First-principles data

| Formula | Symmetry | Method | D(E<sub>F</sub>) [per eV per atom] |
|---|---|---|---|
| Co<sub>3</sub>Sc<sub>4</sub>Sb<sub>4</sub> | Pm, monoclinic | r2SCAN | 0.31 |
| AuCu<sub>2</sub>Pt<sub>8</sub> | C2/m, monoclinic | r2SCAN | 0.99 |